First-principles data

SrGe4O9 [P321], electrons
functional: r2SCAN + SOC
S (300 K, doping 1e+18 cm⁻³): -370 μV K⁻¹
S (300 K, doping 1e+19 cm⁻³): -183 μV K⁻¹
S (300 K, doping 1e+20 cm⁻³): -53 μV K⁻¹

monoclinic Ba2GeSe2S2 [P21/m], conduction electrons
functional: r2SCAN + SOC
S (300 K, doping 1e+18 cm⁻³): -455 μV K⁻¹
S (300 K, doping 1e+19 cm⁻³): -263 μV K⁻¹
S (300 K, doping 1e+20 cm⁻³): -112 μV K⁻¹
S (300 K, doping 1e+21 cm⁻³): -35 μV K⁻¹

orthorhombic MgCd2S3 [Cmc21], positive charge carriers (holes)
functional: HSE06 + SOC
S (300 K, doping 1e+18 cm⁻³): 595 μV K⁻¹
S (300 K, doping 1e+19 cm⁻³): 398 μV K⁻¹
S (300 K, doping 1e+20 cm⁻³): 214 μV K⁻¹
S (300 K, doping 1e+21 cm⁻³): 83 μV K⁻¹

rhombohedral BaMg2(PO4)2 [R-3], conduction electrons
functional: r2SCAN + SOC
S (300 K, doping 1e+18 cm⁻³): -389 μV K⁻¹
S (300 K, doping 1e+19 cm⁻³): -199 μV K⁻¹
S (300 K, doping 1e+20 cm⁻³): -61 μV K⁻¹

orthorhombic Li4Ba3Sb4 [Immm], conduction electrons
functional: HSE06 + SOC
S (300 K, doping 1e+18 cm⁻³): -22 μV K⁻¹
S (300 K, doping 1e+19 cm⁻³): -88 μV K⁻¹
S (300 K, doping 1e+20 cm⁻³): -97 μV K⁻¹

orthorhombic Ag2HgSnSe2S2 [Fmm2], positive charge carriers (holes)
functional: r2SCAN + SOC
remark: The undoped crystal's own electrons and holes change the coefficient by 10 μV/K or more up to 10¹⁹ per cm³ at 300 K, up to 10²⁰ at 600 K and up to 10²⁰ at 900 K, and the second set's often at heavier doping and lower temperature too. Those values, of which some even have their sign reversed, hang on the gap, and on giving electrons and holes the same relaxation time. r2SCAN usually makes a gap too narrow. HSE06 gives these bands a gap of 0.59 eV
S (300 K, doping 1e+18 cm⁻³): 6 μV K⁻¹
S (300 K, doping 1e+19 cm⁻³): 247 μV K⁻¹
S (300 K, doping 1e+20 cm⁻³): 134 μV K⁻¹
S (300 K, doping 1e+21 cm⁻³): 80 μV K⁻¹

NbTe4 [P4/mcc], electrons
functional: r2SCAN + SOC
remark: The undoped crystal's own electrons and holes change the coefficient by 10 μV/K or more up to 10²¹ per cm³ at 300 K, up to 10²¹ at 600 K and up to 10²¹ at 900 K, and the second set's often at heavier doping and lower temperature too. Those values hang on the overlap, and on giving electrons and holes the same relaxation time. r2SCAN can close a real gap. HSE06 gives these bands no gap
S (300 K, doping 1e+18 cm⁻³): -9 μV K⁻¹
S (300 K, doping 1e+19 cm⁻³): -9 μV K⁻¹
S (300 K, doping 1e+20 cm⁻³): -9 μV K⁻¹
S (300 K, doping 1e+21 cm⁻³): -6 μV K⁻¹

orthorhombic Ba2ZnZrS5 [Cmc21], positive charge carriers (holes)
functional: r2SCAN + SOC
remark: The undoped crystal's own electrons and holes change the coefficient by 10 μV/K or more up to 10¹⁸ per cm³ at 900 K, and the second set's often at heavier doping and lower temperature too. Those values hang on the gap, and on giving electrons and holes the same relaxation time. r2SCAN usually makes a gap too narrow. HSE06 gives these bands a gap of 1.78 eV
S (300 K, doping 1e+18 cm⁻³): 560 μV K⁻¹
S (300 K, doping 1e+19 cm⁻³): 366 μV K⁻¹
S (300 K, doping 1e+20 cm⁻³): 192 μV K⁻¹

TaGa3 [I4/mmm], holes
functional: r2SCAN + SOC
remark: The undoped crystal's own electrons and holes change the coefficient by 10 μV/K or more up to 10²¹ per cm³ at 300 K, up to 10²¹ at 600 K and up to 10²¹ at 900 K, and the second set's often at heavier doping and lower temperature too. Those values, of which some even have their sign reversed, hang on the overlap, and on giving electrons and holes the same relaxation time. HSE06 gives these bands no gap
S (300 K, doping 1e+18 cm⁻³): -16 μV K⁻¹
S (300 K, doping 1e+19 cm⁻³): -16 μV K⁻¹
S (300 K, doping 1e+20 cm⁻³): -12 μV K⁻¹
S (300 K, doping 1e+21 cm⁻³): 15 μV K⁻¹

monoclinic SbF5 [C2/c], conduction electrons
functional: r2SCAN + SOC
S (300 K, doping 1e+18 cm⁻³): -471 μV K⁻¹
S (300 K, doping 1e+19 cm⁻³): -276 μV K⁻¹
S (300 K, doping 1e+20 cm⁻³): -108 μV K⁻¹
S (300 K, doping 1e+21 cm⁻³): -28 μV K⁻¹

Ba2Nb2O7 [Cmc21], electrons
functional: HSE06 + SOC
S (300 K, doping 1e+18 cm⁻³): -558 μV K⁻¹
S (300 K, doping 1e+19 cm⁻³): -361 μV K⁻¹
S (300 K, doping 1e+20 cm⁻³): -175 μV K⁻¹
S (300 K, doping 1e+21 cm⁻³): -68 μV K⁻¹

monoclinic CuNbO3 [P21/c], positive charge carriers (holes)
functional: HSE06 + SOC
S (300 K, doping 1e+18 cm⁻³): 711 μV K⁻¹
S (300 K, doping 1e+19 cm⁻³): 513 μV K⁻¹
S (300 K, doping 1e+20 cm⁻³): 316 μV K⁻¹
S (300 K, doping 1e+21 cm⁻³): 135 μV K⁻¹

hexagonal BaZn3ScGaO7 [P63mc], conduction electrons
functional: r2SCAN + SOC
S (300 K, doping 1e+18 cm⁻³): -358 μV K⁻¹
S (300 K, doping 1e+19 cm⁻³): -173 μV K⁻¹
S (300 K, doping 1e+20 cm⁻³): -48 μV K⁻¹

Na2BeF4 [P21/c], electrons
functional: r2SCAN + SOC
S (300 K, doping 1e+18 cm⁻³): -433 μV K⁻¹
S (300 K, doping 1e+19 cm⁻³): -240 μV K⁻¹
S (300 K, doping 1e+20 cm⁻³): -83 μV K⁻¹

BaAuScSe3 [P21/m], electrons
functional: r2SCAN + SOC
remark: The undoped crystal's own electrons and holes change the coefficient by 10 μV/K or more up to 10¹⁹ per cm³ at 600 K and up to 10¹⁹ at 900 K, and the second set's often at heavier doping and lower temperature too. Those values hang on the gap, and on giving electrons and holes the same relaxation time. r2SCAN usually makes a gap too narrow. HSE06 gives these bands a gap of 0.87 eV
S (300 K, doping 1e+18 cm⁻³): -467 μV K⁻¹
S (300 K, doping 1e+19 cm⁻³): -274 μV K⁻¹
S (300 K, doping 1e+20 cm⁻³): -99 μV K⁻¹
S (300 K, doping 1e+21 cm⁻³): -20 μV K⁻¹

tetragonal ZnSnP2 [P-4m2], positive charge carriers (holes)
functional: HSE06 + SOC
S (300 K, doping 1e+18 cm⁻³): 481 μV K⁻¹
S (300 K, doping 1e+19 cm⁻³): 291 μV K⁻¹
S (300 K, doping 1e+20 cm⁻³): 136 μV K⁻¹
S (300 K, doping 1e+21 cm⁻³): 42 μV K⁻¹

quartz-type BAsO4, conduction electrons
functional: HSE06 + SOC
S (300 K, doping 1e+18 cm⁻³): -429 μV K⁻¹
S (300 K, doping 1e+19 cm⁻³): -236 μV K⁻¹
S (300 K, doping 1e+20 cm⁻³): -82 μV K⁻¹

Sc2Se3 [Fddd], electrons
functional: HSE06 + SOC
S (300 K, doping 1e+18 cm⁻³): -507 μV K⁻¹
S (300 K, doping 1e+19 cm⁻³): -312 μV K⁻¹
S (300 K, doping 1e+20 cm⁻³): -135 μV K⁻¹
S (300 K, doping 1e+21 cm⁻³): -30 μV K⁻¹

triclinic CuGaCOCl4 [P-1], conduction electrons
functional: HSE06 + SOC
S (300 K, doping 1e+18 cm⁻³): -602 μV K⁻¹
S (300 K, doping 1e+19 cm⁻³): -405 μV K⁻¹
S (300 K, doping 1e+20 cm⁻³): -218 μV K⁻¹
S (300 K, doping 1e+21 cm⁻³): -72 μV K⁻¹

rhombohedral Ge3As2Te6 [R3m], positive charge carriers (holes)
functional: r2SCAN + SOC
remark: The undoped crystal's own electrons and holes change the coefficient by 10 μV/K or more up to 10²⁰ per cm³ at 300 K, up to 10²⁰ at 600 K and up to 10²⁰ at 900 K, and the second set's often at heavier doping and lower temperature too. Those values hang on the overlap, and on giving electrons and holes the same relaxation time. r2SCAN can close a real gap. HSE06 gives these bands no gap
S (300 K, doping 1e+18 cm⁻³): 48 μV K⁻¹
S (300 K, doping 1e+19 cm⁻³): 49 μV K⁻¹
S (300 K, doping 1e+20 cm⁻³): 47 μV K⁻¹

cubic perovskite RbHgF3, positive charge carriers (holes)
functional: r2SCAN + SOC
remark: The undoped crystal's own electrons and holes change the coefficient by 10 μV/K or more up to 10¹⁸ per cm³ at 900 K, and the second set's often at heavier doping and lower temperature too. Those values hang on the gap, and on giving electrons and holes the same relaxation time. r2SCAN usually makes a gap too narrow. HSE06 gives these bands a gap of 2.21 eV
S (300 K, doping 1e+18 cm⁻³): 681 μV K⁻¹
S (300 K, doping 1e+19 cm⁻³): 483 μV K⁻¹
S (300 K, doping 1e+20 cm⁻³): 284 μV K⁻¹
S (300 K, doping 1e+21 cm⁻³): 92 μV K⁻¹

C11H9CuIN3O [P-1], electrons
functional: r2SCAN + SOC
remark: The undoped crystal's own electrons and holes change the coefficient by 10 μV/K or more up to 10¹⁸ per cm³ at 900 K, and the second set's often at heavier doping and lower temperature too. Those values hang on the gap, and on giving electrons and holes the same relaxation time. r2SCAN usually makes a gap too narrow. HSE06 gives these bands a gap of 2.62 eV
S (300 K, doping 1e+18 cm⁻³): -645 μV K⁻¹
S (300 K, doping 1e+19 cm⁻³): -447 μV K⁻¹
S (300 K, doping 1e+20 cm⁻³): -252 μV K⁻¹

wurtz-stannite Ag2CdSnS4, positive charge carriers (holes)
functional: HSE06 + SOC
S (300 K, doping 1e+18 cm⁻³): 490 μV K⁻¹
S (300 K, doping 1e+19 cm⁻³): 296 μV K⁻¹
S (300 K, doping 1e+20 cm⁻³): 129 μV K⁻¹
S (300 K, doping 1e+21 cm⁻³): 57 μV K⁻¹

orthorhombic CaSc2O4 [Cmcm], positive charge carriers (holes)
functional: HSE06 + SOC
S (300 K, doping 1e+18 cm⁻³): 638 μV K⁻¹
S (300 K, doping 1e+19 cm⁻³): 440 μV K⁻¹
S (300 K, doping 1e+20 cm⁻³): 244 μV K⁻¹
S (300 K, doping 1e+21 cm⁻³): 79 μV K⁻¹